{"compound": "Ga1 In3 Sb4", "space_group": "P-43m", "method": "GGA-PBEsol", "unit-cell volume [Å³]": 264.8, "number of formula units Z": 1}